First-principles data

r²SCAN gives trigonal AgCuF₆ (space group P312) a density ρ of 5.00 g cm⁻³ and a cohesive energy of 2.91 eV/atom.

r²SCAN gives orthorhombic ordered Sn₀.₂₅Si₀.₇₅ (space group Fmm2) (+1% biaxial strain in the (001) plane) an atomic volume of 25.0 A^3/atom.

rev-vdW-DF2 predicts that a nanosheet of brucite-type FeH₂O₂ (2 layers) (remark: doubtful) has a cleaving energy of 0.54 J m⁻².

r2SCAN+rVV10 predicts that monoclinic CsO₆ScSn₂ (space group P2/m) has an E_form of -2.35 eV/atom.